formula	space group	case	method	calculated smallest direct gap [eV]	energy relative to the unstrained cell [meV/atom]	uniaxial stress, positive in tension [GPa]
CsPbBr3	Cmcm	uniaxially strained by +1% along [100]	HSE06	3.729	0.259	0.216